First-principles data

1. TmMgSn (I4/mmm), conduction-band electrons: HSE06 thermopower at 600 K for a doping level of 1e+18 cm⁻³ -1 μV/K, thermopower at 600 K for a doping level of 1e+19 cm⁻³ -1 μV/K, thermopower at 600 K for a doping level of 1e+20 cm⁻³ -1 μV/K, thermopower at 600 K for a doping level of 1e+21 cm⁻³ -3 μV/K
2. Na2Ca2(CO3)3 (Amm2), holes: HSE06+SOC thermopower at 600 K for a doping level of 1e+18 cm⁻³ 731 μV/K, thermopower at 600 K for a doping level of 1e+19 cm⁻³ 532 μV/K, thermopower at 600 K for a doping level of 1e+20 cm⁻³ 335 μV/K, thermopower at 600 K for a doping level of 1e+21 cm⁻³ 148 μV/K
3. AgCoS2 (R-3m), mobile holes (h⁺): r2SCAN+SOC (remark: The undoped crystal's own electrons and holes change the coefficient by 10 μV/K or more up to 10¹⁹ per cm³ at 600 K and up to 10²⁰ at 900 K, and the second set's often at heavier doping and lower temperature too. Those values, of which some even have their sign reversed, hang on the gap, and on giving electrons and holes the same relaxation time. r2SCAN usually makes a gap too narrow. HSE06 gives these bands a gap of 1.23 eV) thermopower at 600 K for a doping level of 1e+18 cm⁻³ -106 μV/K, thermopower at 600 K for a doping level of 1e+19 cm⁻³ 487 μV/K, thermopower at 600 K for a doping level of 1e+20 cm⁻³ 327 μV/K, thermopower at 600 K for a doping level of 1e+21 cm⁻³ 146 μV/K
4. Na3LiP2O7 (C222_1), conduction-band electrons: r2SCAN+SOC thermopower at 600 K for a doping level of 1e+18 cm⁻³ -498 μV/K, thermopower at 600 K for a doping level of 1e+19 cm⁻³ -302 μV/K, thermopower at 600 K for a doping level of 1e+20 cm⁻³ -128 μV/K
5. Pb2PdCl6 (P2_1/c), conduction-band electrons: r2SCAN+SOC (remark: The undoped crystal's own electrons and holes change the coefficient by 10 μV/K or more up to 10¹⁸ per cm³ at 900 K, and the second set's often at heavier doping and lower temperature too. Those values hang on the gap, and on giving electrons and holes the same relaxation time. r2SCAN usually makes a gap too narrow. HSE06 gives these bands a gap of 2.83 eV; The electrons are so heavy that they may hop rather than move in bands, which the calculation assumes) thermopower at 600 K for a doping level of 1e+18 cm⁻³ -771 μV/K, thermopower at 600 K for a doping level of 1e+19 cm⁻³ -572 μV/K, thermopower at 600 K for a doping level of 1e+20 cm⁻³ -373 μV/K, thermopower at 600 K for a doping level of 1e+21 cm⁻³ -168 μV/K
6. antimony(III) selenide (Fdd2), conduction-band electrons: HSE06+SOC thermopower at 600 K for a doping level of 1e+18 cm⁻³ -338 μV/K, thermopower at 600 K for a doping level of 1e+19 cm⁻³ -264 μV/K, thermopower at 600 K for a doping level of 1e+20 cm⁻³ -150 μV/K, thermopower at 600 K for a doping level of 1e+21 cm⁻³ -63 μV/K
7. Ba2PrSbO6 (R-3), conduction-band electrons: HSE06 thermopower at 600 K for a doping level of 1e+18 cm⁻³ -561 μV/K, thermopower at 600 K for a doping level of 1e+19 cm⁻³ -368 μV/K, thermopower at 600 K for a doping level of 1e+20 cm⁻³ -200 μV/K, thermopower at 600 K for a doping level of 1e+21 cm⁻³ -70 μV/K
8. Sr2Mg2As3 (C2/m), conduction-band electrons: r2SCAN+SOC (remark: The undoped crystal's own electrons and holes change the coefficient by 10 μV/K or more up to 10¹⁸ per cm³ at 600 K and up to 10¹⁹ at 900 K, and the second set's often at heavier doping and lower temperature too. Those values hang on the gap, and on giving electrons and holes the same relaxation time. r2SCAN usually makes a gap too narrow. HSE06 gives these bands a gap of 1.00 eV) thermopower at 600 K for a doping level of 1e+18 cm⁻³ -562 μV/K, thermopower at 600 K for a doping level of 1e+19 cm⁻³ -384 μV/K, thermopower at 600 K for a doping level of 1e+20 cm⁻³ -188 μV/K
9. rubidium metaarsenite (Pbcm), mobile holes (h⁺): r2SCAN+SOC (remark: The holes are so heavy that they may hop rather than move in bands, which the calculation assumes) thermopower at 600 K for a doping level of 1e+18 cm⁻³ 823 μV/K, thermopower at 600 K for a doping level of 1e+19 cm⁻³ 625 μV/K, thermopower at 600 K for a doping level of 1e+20 cm⁻³ 426 μV/K, thermopower at 600 K for a doping level of 1e+21 cm⁻³ 230 μV/K
10. CaSnF6 (Fm-3m), conduction-band electrons: r2SCAN+SOC thermopower at 600 K for a doping level of 1e+18 cm⁻³ -546 μV/K, thermopower at 600 K for a doping level of 1e+19 cm⁻³ -349 μV/K, thermopower at 600 K for a doping level of 1e+20 cm⁻³ -165 μV/K, thermopower at 600 K for a doping level of 1e+21 cm⁻³ -46 μV/K
11. Cu2ScInO4 (P-3m1), mobile holes (h⁺): r2SCAN+SOC (remark: The undoped crystal's own electrons and holes change the coefficient by 10 μV/K or more up to 10¹⁹ per cm³ at 900 K, and the second set's often at heavier doping and lower temperature too. Those values hang on the gap, and on giving electrons and holes the same relaxation time. r2SCAN usually makes a gap too narrow. HSE06 gives these bands a gap of 2.10 eV) thermopower at 600 K for a doping level of 1e+18 cm⁻³ 857 μV/K, thermopower at 600 K for a doping level of 1e+19 cm⁻³ 660 μV/K, thermopower at 600 K for a doping level of 1e+20 cm⁻³ 461 μV/K, thermopower at 600 K for a doping level of 1e+21 cm⁻³ 262 μV/K
12. tetragonal spinel zinc germanate, mobile holes (h⁺): HSE06+SOC thermopower at 600 K for a doping level of 1e+18 cm⁻³ 805 μV/K, thermopower at 600 K for a doping level of 1e+19 cm⁻³ 607 μV/K, thermopower at 600 K for a doping level of 1e+20 cm⁻³ 409 μV/K, thermopower at 600 K for a doping level of 1e+21 cm⁻³ 215 μV/K
13. MoO2Br2 (Cc), electrons: r2SCAN+SOC thermopower at 600 K for a doping level of 1e+18 cm⁻³ -659 μV/K, thermopower at 600 K for a doping level of 1e+19 cm⁻³ -461 μV/K, thermopower at 600 K for a doping level of 1e+20 cm⁻³ -266 μV/K, thermopower at 600 K for a doping level of 1e+21 cm⁻³ -119 μV/K
14. antiperovskite Sm3TlC, conduction-band electrons: r2SCAN+SOC (remark: The undoped crystal's own electrons and holes change the coefficient by 10 μV/K or more up to 10²⁰ per cm³ at 300 K, up to 10²¹ at 600 K and up to 10²¹ at 900 K, and the second set's often at heavier doping and lower temperature too. Those values, of which some even have their sign reversed, hang on the overlap, and on giving electrons and holes the same relaxation time. r2SCAN can close a real gap. In the DFT code and without spin-orbit coupling, HSE06 gives these bands no gap) thermopower at 600 K for a doping level of 1e+18 cm⁻³ 14 μV/K, thermopower at 600 K for a doping level of 1e+19 cm⁻³ 13 μV/K, thermopower at 600 K for a doping level of 1e+20 cm⁻³ 3 μV/K, thermopower at 600 K for a doping level of 1e+21 cm⁻³ -67 μV/K
15. SnGe2F6 (C2/c), electrons: HSE06+SOC thermopower at 600 K for a doping level of 1e+18 cm⁻³ -652 μV/K, thermopower at 600 K for a doping level of 1e+19 cm⁻³ -454 μV/K, thermopower at 600 K for a doping level of 1e+20 cm⁻³ -261 μV/K, thermopower at 600 K for a doping level of 1e+21 cm⁻³ -99 μV/K
16. BaSrZrSnO6 (F-43m), holes: HSE06+SOC thermopower at 600 K for a doping level of 1e+18 cm⁻³ 802 μV/K, thermopower at 600 K for a doping level of 1e+19 cm⁻³ 604 μV/K, thermopower at 600 K for a doping level of 1e+20 cm⁻³ 406 μV/K, thermopower at 600 K for a doping level of 1e+21 cm⁻³ 210 μV/K